Computed values

crystal	space group	theory	result
SbSeCl	R-3m	r²SCAN+D4	volume of the conventional unit cell (hexagonal axes, Z = 6) 512.2 Å³
Ti₂TaZn	P4/mmm	r2SCAN	volume of the conventional unit cell 66.24 Å³; number of formula units Z 1